DFT results

At the r²SCAN+rVV10 with HSE06 band edges level, Fm-3m Pd(110)/Pnma YFeO3(001) (remark: this method failed a lab check: a barrier's change between two metals on one substrate) shows an electron barrier height of 1.57 eV and a hole barrier height of 2.06 eV.
According to r²SCAN+rVV10 with HSE06 band edges, Pm-3m YMg(110) on R3c LiNbO3(11-20) (remark: this method failed a lab check: a barrier's change between two metals on one substrate) has an electron barrier height of 0.44 eV and a hole barrier height of 4.60 eV.
According to r²SCAN with HSE06 band edges, Y5Si3/GaN(000-1) (remark: this method failed its lab check) has an electron barrier height of 1.07 eV and a hole barrier height of 2.08 eV.
At the r²SCAN with HSE06 band edges level, NiGa/diamond(110) (remark: this method failed its lab check) shows an electron barrier height of 4.27 eV and a hole barrier height of 1.03 eV.